Formula & Symmetry & Theory & Total magnetic moment [μB/formula unit] \\
\hline
monoclinic Ga$_{8}$Nb$_{7}$PO$_{32}$ & Cm, #8 & r2SCANh & 0.00 \\